According to r2SCAN, the (210) facet of ScNiP [Pnma, orthorhombic] (spin-restricted) has a specific surface energy of 1.40 J/m^2. According to HSE06 with spin–orbit coupling, p-type transport in Ba$_{3}$Zn$_{2}$As$_{4}$ [C2/m, monoclinic] has a maximum power factor per unit relaxation time (PF/τ) at 300 K of 4.3 ×10¹⁰ W/(m K² s), a maximum power factor per unit relaxation time (PF/τ) at 600 K of 6.9 ×10¹⁰ W/(m K² s) and a maximum power factor per unit relaxation time (PF/τ) at 900 K of 7.6 ×10¹⁰ W/(m K² s). At the r²SCAN+rVV10 level, LiHgPO4 [P-42_1m] (remark: without LO-TO splitting) shows a highest-frequency Γ mode without LO–TO splitting of 1068 cm⁻¹. At the r2SCAN level, the (201) facet of Cu$_{5}$In$_{3}$ [Pmm2, orthorhombic] shows a specific surface energy of 0.84 J/m^2. At the RPBE level, the (0001) facet of Li$_{6}$Mg$_{5}$Ni$_{14}$Cu$_{4}$Bi$_{16}$ [R$\bar{3}$m, rhombohedral] shows a RPBE molecular adsorption energy of H$_{2}$ of -0.06 eV. At the the Wannier-Mott model (on r²SCAN's masses and permittivity) level, CaGeSe$_{2}$ [Pm, monoclinic] (remark: by the Wannier-Mott model) shows a computed exciton binding energy E$_{b}$ accounted for in the optical band gap of 0.02 eV. At the r2SCAN level, BaCo$_{4}$Sn$_{6}$ [I$\bar{4}$2m, tetragonal] shows a N_5d(E$_{F}$) of Ba in states/(eV·Ba atom) of 0.22, a N_3d(E$_{F}$) of Co in states/(eV·Co atom) of 0.39, a N_5s(E$_{F}$) of Sn in states/(eV·Sn atom) of 0.032 and a N_5p(E$_{F}$) of Sn in states/(eV·Sn atom) of 0.19. At the r²SCAN+rVV10 level, Ca$_{2}$MgBi$_{2}$ [Cmc2$_{1}$, orthorhombic] (at a temperature of 300 K) shows a lattice thermal conductivity κ$_{L}$ in the a direction of 1.6 W m-1 K-1, a κ$_{lat}$ (b axis) of 1.1 W m-1 K-1 and a c-axis lattice thermal conductivity of 0.87 W m-1 K-1. At the DD-RSH-CAM level, a Vac$_{\mathrm{Se}}$ center in Sc$_{2}$Se$_{3}$ [C2/m, monoclinic] (Wyckoff 4i, at 0.26 0 0.75 in direct coordinates) (remark: further charges may be stable) shows a double donor level (2+/1+) above E$_{v}$ of 1.60 eV, a double donor level (2+/1+) below E$_{c}$ of 0.05 eV, a donor level (1+/0) above E$_{v}$ of 1.63 eV and a donor level (1+/0) below E$_{c}$ of 0.01 eV. According to WC, Cs2HfClBr5 [I4mm] has a cell volume per atom of 34.6 A^3/atom. At the r²SCANh level, RaSb2O6 [P-31m] shows a computed min. direct gap of 4.528 eV. At the r2SCAN level, Y$_{2}$RhIn [P4/mmm, tetragonal] shows a DOS at the Fermi level of 0.55 per eV per atom. At the r2SCAN level, ordered Mg$_{0.75}$Zn$_{0.25}$Au [P4/mmm, tetragonal] shows a Re(ε) at 633 nm of -31 and an ε″(633 nm) of 16. According to r2SCAN, Cu$_{2}$ScAlO$_{4}$ [P$\bar{3}$m1, trigonal] (at a temperature of 600 K) has a lattice thermal conductivity κ$_{L}$ in the a direction of 6.8 W m-1 K-1, a κ$_{lat}$ (b axis) of 6.8 W m-1 K-1 and a c-axis lattice thermal conductivity of 11 W m-1 K-1. According to r²SCAN+D3(BJ)-ATM, Cs$_{2}$PdH$_{6}$ [Fm$\bar{3}$m, cubic] has a directional harmonic mean hole mass ⟨1/m$_{h}$*⟩⁻¹ of 1.984 m0. According to r2SCAN, RbInO$_{2}$ [R$\bar{3}$m, rhombohedral] has a cell volume per atom of 15.5 A^3/atom. At the PBEsol+DMFT level, Mn$_{6}$N [C2/m, monoclinic] shows a largest long-lived d-shell local moment in the paramagnetic state of 0.577 μ_B and a maximum short-time (τ = 0) d-shell moment of 2.153 μ_B. At the r2SCAN level, W13Mn3 [Amm2] shows a cell volume per atom of 15.3 A^3/atom. According to the Boltzmann equation for a metal (r²SCAN, scaled by Ziman's formula, with PBEsol's spin-orbit correction), PtBi2 [P31m] has a phonon contribution to the resistivity at 77 K from Ziman's formula with the r2SCAN functional and any spin-orbit coupling (SOC) correction of 16.92 μΩ-cm. At the r²SCAN+rVV10 level, MgAs$_{2}$Cl$_{2}$ [P$\bar{3}$m1, trigonal] shows a computed band gap E$_{g}$ of 1.99 eV. According to perturbation theory (r²SCAN), Ru2ZrSi [Fm-3m] (temperature: 900, bands: hse06, carriers: holes, doping: 19) has an ion-clamped dielectric constant passed to AMSET of 27.5. At the r2SCAN level, IrIn$_{5}$ [I4/mcm, tetragonal] shows a colour parameter L* of 83, a redness (a*) of -1, a CIELAB yellow-blue coordinate b* of 2 and a CIELAB chroma of 3. According to PET-MAD-S 1.6+D3(BJ) (machine-learned potential), ordered GaP$_{0.6}$As$_{0.4}$ [Imm2, orthorhombic] has a Debye temperature derived from elastic moduli of 376.0 K. At the r2SCAN level, ordered CdS$_{0.2}$Se$_{0.6}$Te$_{0.2}$ [R3m, rhombohedral] shows a cell volume per atom of 29.3 A^3/atom.